Within r2SCAN+rVV10, C30H30Dy2N2O16 [P-1] (remark: 4f levels left out) is found to have a calculated band gap of 3.49 eV.
Within GGA-PBEsol, Sr3SiN3 [R-3] is found to have a calculated band gap of 0.21 eV.
SrVO6P [P21/c, No. 14] was studied in HSE, where its calculated band gap equals 4.08 eV.
Ag2Mn3Ir [Pm, No. 6] was studied in GGA-PBEsol, where its calculated band gap equals 0.00 eV.
Within r2SCAN+U, CaNiScO4 [Pnma] is found to have a calculated band gap of 1.76 eV.
Cd3Ag2Cl8 [C2/m, No. 12] was studied in r2SCAN+rVV10, where its calculated band gap equals 2.87 eV.
Within HSE, GaW3C2 [P63/mmc, No. 194] (P = 16 GPa) is found to have a calculated band gap of 0.00 eV.
Ni2PtMo6 [P-3m1, No. 164] was studied in HISS, where its calculated band gap equals 0.00 eV.
TlHgRbTe [F-43m, No. 216] was studied in HSE, where its calculated band gap equals 1.74 eV.
CoCuIn3 [P3m1] (+3% biaxial strain in the (11-20) plane) was studied in HSE, where its calculated band gap equals 0.00 eV.
SrBaGe [F-43m, No. 216] (with the lattice vectors of BaSrSi) was studied in r²SCAN, where its calculated band gap equals 0.35 eV.
Hg2S2O7 [P2] was studied in HSE, where its calculated band gap equals 4.31 eV.
C27H18Br2 [C2, No. 5] was studied in HSE, where its calculated band gap equals 4.05 eV.
CuAgSrSi2 [I-4m2, No. 119] was studied in HSE, where its calculated band gap equals 0.00 eV.
ZrCaAs2 [R3m, No. 160] was studied in HSE, where its calculated band gap equals 0.00 eV.
Fe5Si [P-3m1] was studied in LDA, where its calculated band gap equals 0.00 eV.